DFT-r2SCAN run on Ti2Cr4Al3C3 in C2/c, no. 15 finished: hull distance = 68 meV atom⁻¹, cohesive energy of the solid = 5.13 eV per atom, electronic density of states at the Fermi level N(EF) = 0.39 per eV per atom, bare electronic specific heat coefficient γ = 10.9 mJ/(mol K²), mass per unit volume = 4.86 g/cm3
DFT-r2SCAN run on Mn2VGa in P4/mmm, no. 123 finished: hull distance = 21 meV atom⁻¹, cohesive energy of the solid = 3.78 eV per atom, electronic density of states at the Fermi level N(EF) = 0.30 per eV per atom, bare electronic specific heat coefficient γ = 2.84 mJ/(mol K²), mass per unit volume = 6.91 g/cm3
DFT-r2SCAN run on Sc4Ni2RhIn in R-3m finished: hull distance = 75 meV atom⁻¹, cohesive energy of the solid = 4.74 eV per atom, electronic density of states at the Fermi level N(EF) = 0.31 per eV per atom, bare electronic specific heat coefficient γ = 5.84 mJ/(mol K²), mass per unit volume = 6.07 g/cm3
DFT-r2SCAN run on Ir2ZnSn2 in Immm, no. 71 finished: hull distance = 77 meV atom⁻¹, cohesive energy of the solid = 4.65 eV per atom, electronic density of states at the Fermi level N(EF) = 0.38 per eV per atom, bare electronic specific heat coefficient γ = 4.50 mJ/(mol K²), mass per unit volume = 12.91 g/cm3, ΔHf (incl. SOC) = -0.177 eV per atom
DFT-r2SCAN run on Ta3V3C in Fd-3m finished: hull distance = 22 meV atom⁻¹, cohesive energy of the solid = 6.85 eV per atom, electronic density of states at the Fermi level N(EF) = 0.85 per eV per atom, bare electronic specific heat coefficient γ = 13.93 mJ/(mol K²), mass per unit volume = 11.79 g/cm3, ΔHf (incl. SOC) = -0.351 eV per atom
DFT-r2SCAN run on Y6Au5Sn in Cmmm, no. 65 finished: hull distance = 65 meV atom⁻¹, cohesive energy of the solid = 4.64 eV per atom, electronic density of states at the Fermi level N(EF) = 0.55 per eV per atom, bare electronic specific heat coefficient γ = 15.5 mJ/(mol K²), mass per unit volume = 9.56 g/cm3, ΔHf (incl. SOC) = -0.903 eV per atom
DFT-r2SCAN run on VMn4Ga in C2/m, no. 12 finished: hull distance = 17 meV atom⁻¹, cohesive energy of the solid = 3.59 eV per atom, electronic density of states at the Fermi level N(EF) = 0.47 per eV per atom, bare electronic specific heat coefficient γ = 6.60 mJ/(mol K²), mass per unit volume = 6.58 g/cm3
DFT-r2SCAN run on UAu2Al2 in P4/nmm, no. 129 finished: hull distance = 0.0 meV atom⁻¹, cohesive energy of the solid = 4.43 eV per atom, electronic density of states at the Fermi level N(EF) = 0.62 per eV per atom, bare electronic specific heat coefficient γ = 7.35 mJ/(mol K²), mass per unit volume = 11.44 g/cm3, ΔHf (incl. SOC) = -0.563 eV per atom
DFT-r2SCAN run on Y2MnAl3 in P63/mmc finished: hull distance = 0.0 meV atom⁻¹, cohesive energy of the solid = 4.21 eV per atom, electronic density of states at the Fermi level N(EF) = 0.58 per eV per atom, bare electronic specific heat coefficient γ = 8.22 mJ/(mol K²), mass per unit volume = 4.31 g/cm3
DFT-r2SCAN run on TaMnGaC in P6_3mc, no. 186 finished: hull distance = 141 meV atom⁻¹, cohesive energy of the solid = 5.73 eV per atom, electronic density of states at the Fermi level N(EF) = 0.21 per eV per atom, bare electronic specific heat coefficient γ = 2.00 mJ/(mol K²), mass per unit volume = 9.96 g/cm3, ΔHf (incl. SOC) = -0.320 eV per atom
DFT-r2SCAN run on Sr3AuIn3 in C2/m, no. 12 finished: hull distance = 54 meV atom⁻¹, cohesive energy of the solid = 2.89 eV per atom, electronic density of states at the Fermi level N(EF) = 0.62 per eV per atom, bare electronic specific heat coefficient γ = 10.29 mJ/(mol K²), mass per unit volume = 5.99 g/cm3, ΔHf (incl. SOC) = -0.616 eV per atom
DFT-r2SCAN run on AgCr4SnSe8 in F-43m, no. 216 finished: hull distance = 5 meV atom⁻¹, cohesive energy of the solid = 3.58 eV per atom, electronic density of states at the Fermi level N(EF) = 0.27 per eV per atom, bare electronic specific heat coefficient γ = 8.8 mJ/(mol K²), mass per unit volume = 5.55 g/cm3, ΔHf (incl. SOC) = -0.694 eV per atom